First-principles data

CeTeO<sub>5</sub> (C2/c) was studied in DFT-r2SCAN, where its volume equals 14.2 Å³/atom.